Computed values

[r²SCAN] monoclinic hafnium oxide, pair made of an O self-interstitial and a S atom occupying an O lattice site (O_i–S_O) (remark: S_O–O_i(0) has rearranged away from the named sites): metastable (+1/0) charge transition level above the VBM = 1.61 eV, metastable (0/−1) charge transition level above the VBM = 2.87 eV
[HSE06] θ-alumina [C2/m], pair made of a N atom occupying an O lattice site and a N atom occupying an O lattice site (N_O–N_O): metastable (+2/+1) charge transition level above the VBM = 2.00 eV, metastable (+2/+1) charge transition level below the CBM = 4.57 eV, metastable (+1/0) charge transition level above the VBM = 1.09 eV, metastable (+1/0) charge transition level below the CBM = 5.48 eV, metastable (0/−1) charge transition level above the VBM = 4.56 eV, metastable (0/−1) charge transition level below the CBM = 2.00 eV
[PBE0] beta-silicon nitride, P atom occupying a Si lattice site (P_Si): metastable (−1/−2) charge transition level above the VBM = 5.67 eV
[HSE06] ordered Hf0.5Zr0.5O2 [Pc], pair made of a W atom occupying a Hf lattice site and a Sc atom occupying a Hf lattice site (W_Hf–Sc_Hf), an ordered alloy: metastable (−2/−3) charge transition level above the VBM = 5.15 eV, metastable (−2/−3) charge transition level below the CBM = 0.44 eV